Calculated properties

Calculations on 1T-hafnium diselenide (space group P-3m1) with MACE-MPA-0+D3(BJ) (machine-learned potential) yield a conventional cell volume (3 atoms) of 71.74 Å³.
Calculations on Al3Hf4Ti (space group Fmmm) with CHGNet 0.3.0 (machine-learned potential) yield a conventional cell volume (32 atoms) of 615.3 Å³.
Calculations on B1 sodium chloride with r²SCAN yield a conventional cell volume of 174.3 Å³, a number of atoms in the cell of 8 and a volume per atom of 21.79 Å³.
Calculations on La2Y2Ge2O (space group I4/mmm) with SevenNet-0 (machine-learned potential) yield a conventional cell volume (Z = 2) of 346.3 Å³.
With r²SCAN+D3(BJ)-ATM, we obtain for AgIrO6PdPt (space group R3) a conventional cell volume (hexagonal axes, 30 atoms) of 348.6 Å³.
With r²SCAN, we obtain for CoFe3In (space group Cm) a conventional cell volume of 268.0 Å³ and a number of atoms in the cell of 20.
Calculations on AlAsIn2P2 (space group P3m1) with GGA-PBE yield a conventional cell volume (Z = 1) of 153.6 Å³.
With revPBE, we obtain for ilmenite-type SnMnO3 (space group R-3) a conventional cell volume (hexagonal axes) of 384.1 Å³, a number of atoms in the cell of 30 and a volume per atom of 12.80 Å³.
Calculations on Ba2CdO3 (space group Pnma) with r²SCAN yield a conventional cell volume of 453.1 Å³ and a number of atoms in the cell of 24.
Calculations on LiSrTa2O6F (space group Imma) with r²SCAN yield a conventional cell volume (44 atoms) of 571.6 Å³.
With MACE-MPA-0 (machine-learned potential), we obtain for GaInO3 (space group R-3c) a conventional cell volume (hexagonal axes) of 335.9 Å³ and a number of formula units Z of 6.
With GGA-PBE, we obtain for AuO2Sb (space group P3m1) a conventional cell volume of 72.11 Å³, a number of atoms in the cell of 4 and a volume per atom of 18.03 Å³.
Calculations on GeNbO6Y (space group P312) with r²SCAN yield a conventional cell volume (9 atoms) of 109.4 Å³.
With r²SCAN+rVV10, we obtain for InMo3Te3 (space group P63/m) a conventional cell volume (Z = 2) of 356.3 Å³.
Calculations on Be2MgTe6Zn3 (space group P3m1) with SevenNet-l3i5 (machine-learned potential) yield a conventional cell volume of 339.6 Å³ and a number of formula units Z of 1.
Calculations on pyrochlore cadmium pyrotantalate with HSE yield a conventional cell volume of 1123 Å³ and a number of atoms in the cell of 88.
With GGA-PBE, we obtain for AuSbTe2 (space group R3m) a conventional cell volume (hexagonal axes, 12 atoms) of 334.1 Å³.
Calculations on rutile vanadium dioxide (space group P42/mnm) with PET-OMat-S (machine-learned potential) (remark: doubtful: it relaxed to a cell whose proportions differ from the given one's by over 8%) yield a conventional cell volume of 61.81 Å³ and a number of atoms in the cell of 6.
Calculations on Cs2Ni3CrF12 (space group R-3m) with PBE+U yield a conventional cell volume (hexagonal axes) of 841.9 Å³, a number of formula units Z of 3 and a volume per atom of 15.59 Å³.
With r²SCAN, we obtain for AsKLi6O6 (space group R-3m) a conventional cell volume (hexagonal axes) of 386.1 Å³, a number of atoms in the cell of 42 and a volume per atom of 9.192 Å³.
With GGA-PBEsol, we obtain for Mg2C3 (space group C2/m) a conventional cell volume (10 atoms) of 107.7 Å³.
With r²SCAN, we obtain for BaCu2Mg5 (space group Immm) a conventional cell volume of 379.4 Å³, a number of formula units Z of 2 and a volume per atom of 23.71 Å³.
With r²SCAN, we obtain for Al5HoNi2 (space group Immm) a conventional cell volume of 256.0 Å³, a number of atoms in the cell of 16 and a volume per atom of 16.00 Å³.
Calculations on C3Nb4 (space group C2/m) with r²SCAN-L yield a conventional cell volume of 176.4 Å³ and a number of atoms in the cell of 14.
Calculations on Np2NCl3 (space group C2/m) with r²SCAN+U yield a conventional cell volume of 603.8 Å³, a number of formula units Z of 4 and a volume per atom of 25.16 Å³.
With r²SCAN, we obtain for HgW4O12 (space group Im-3m) a conventional cell volume of 451.2 Å³ and a number of formula units Z of 2.
Calculations on FSbSrZn (space group P4/nmm) with LDA yield a conventional cell volume (Z = 2) of 162.2 Å³.
With MACE-MPA-0 (machine-learned potential), we obtain for Pt2CuAl5 (space group Cmmm) a conventional cell volume of 238.2 Å³, a number of formula units Z of 2 and a volume per atom of 14.89 Å³.
Calculations on cubic perovskite lead metastannate with LAK yield a conventional cell volume (5 atoms) of 68.83 Å³.
With GGA-PBEsol, we obtain for Al3NiRu2 (space group Cmmm) a conventional cell volume of 152.7 Å³ and a number of atoms in the cell of 12.
With MACE-MPA-0 (machine-learned potential), we obtain for Ba2Sn2Se3Te3 (space group P-6m2) a conventional cell volume of 334.5 Å³ and a number of atoms in the cell of 10.
Calculations on CaLa5Zn6 (space group Cmmm) with r²SCAN yield a conventional cell volume (24 atoms) of 628.1 Å³.